Q: What does DFT (r2SCAN) give for BaAcCu₂O₅ (space group P4/mmm, #123)?
A: The ρ is 7.56 g/cm3, the energy relative to competing phases is 38 meV atom⁻¹, the cohesive energy per atom is 5.12 eV/atom and the N(EF) is 0.35 per eV per atom.